Within GGA-PBE, orthorhombic W2IrB [Cmcm] is found to have a crystal density of 18.19 g/cm3, a decomposition energy ΔEd (compound minus competing phases) of 182 meV per atom, an energy of cohesion of 7.75 eV per atom and a DOS(EF) of 0.61 per eV per atom. Within r²SCAN, La2CuTaN4 [P4/mmm] is found to have a crystal density of 7.55 g/cm3, a decomposition energy ΔEd (compound minus competing phases) of 100 meV per atom and an energy of cohesion of 6.08 eV per atom.